We ran DFT-r2SCAN on CsSrAs (P4/nmm) and found that its conduction-band effective mass is 0.25 mₑ.
We ran DFT-r2SCAN on Fe3PW2 (P63/mmc, no. 194) and found that its net magnetic moment μ is 0.0 μB/atom.
When HfPt7 (I4/mmm) is calculated with DFT-r2SCAN, the N(E_F) with SOC is 0.83 per eV per atom and the atomisation energy per atom including spin-orbit effects is 5.83 eV atom⁻¹.
We ran r2SCAN+rVV10 with HSE06 band edges on arsenic at the selenium position in ScSe3Si (R-3, no. 148) (in the growth environment that most promotes this defect) and found that its defect formation energy with E_F halfway between the VBM and CBM is 1.60 eV.
When Na3NpSn2Se6 (C2/m) is calculated with r2SCAN+rVV10, the EFG tensor eigenvalue V_zz for Sn is -0.28 ×10²¹ V/m² and the quadrupole asymmetry parameter for tin is 0.64.
We ran r2SCAN+rVV10 on BaCaInN (Cmcm) and found that its spectral reflectance R(λ) at 450 nm is 37 %, its spectral reflectance R(λ) at 550 nm is 41 %, its spectral reflectance R(λ) at 633 nm is 35 % and its spectral reflectance R(λ) at 650 nm is 34 %.
We ran r2SCAN+rVV10 on a film of D03 LaMg3(100) on rhombohedral Bi2Te2S(0001) and found that its minimum interfacial distance is 2.75 Å.
When Fe2CoGa (F-43m) is calculated with DFT-r2SCAN, the theoretical band gap E_g is 0.0 eV.
We ran DFT-HSE06 on HfP4Ta3 (Pm-3m, no. 221) and found that its wavenumber of the lowest-lying optical phonon at the Brillouin zone centre (negative if imaginary) is -89.80 cm-1.
We ran r2SCAN+U on K2PbNi(NO2)6 (Fm-3) and found that its average K vibrational frequency ω_av is 77 cm-1, its average Pb vibrational frequency ω_av is 76 cm-1, its average Ni vibrational frequency ω_av is 221 cm-1, its average N vibrational frequency ω_av is 744 cm-1 and its average O vibrational frequency ω_av is 427 cm-1.
When Sr2CuZn2P3 (P63/mmc) is calculated with HSE06 + SOC, the Seebeck coefficient S_a of the undoped material at 600 K is 292 μV/K and the Seebeck coefficient S_a of the undoped material at 900 K is 173 μV/K.
When C12H15ClO3 (P21, no. 4) is calculated with r2SCAN+rVV10 shifted to the HSE06 gap, the direct absorption edge (α = 1 μm⁻¹) is 5.43 eV, the theoretical blueshift of the absorption onset from the bandgap is 0.06 eV, the direct absorption edge (α = 10 μm⁻¹) is 6.47 eV, the 589 nm absorption coefficient due to k-conserving transitions is 0.00 per μm and the ideal solar cell efficiency η (thickness L = 0.5 μm, direct absorption) is 0.0 %.